Q: What does r²SCAN shifted to the HSE06 gap+SOC give for AuAlAt4 (I-4)?
A: The refractive index in the long-wavelength limit is 2.51, the electronic dielectric constant is 6.32, the RI at 589 nm is 2.79, the optical anisotropy Δn in the long-wavelength limit is 0.011, the Δn(589 nm) is 0.016 and the energy at which direct absorption first reaches 1 per micrometre is 1.53 eV.

Q: What does HSE06 with r²SCAN's spin-orbit shift give for a vertical Mo$_{0.25}$W$_{0.75}$Te$_{2}$/PtS$_{2}$ heterostructure of monolayers?
A: The calculated bandgap of the bottom layer is 2.621 eV and the calculated bandgap of the top layer is 1.223 eV.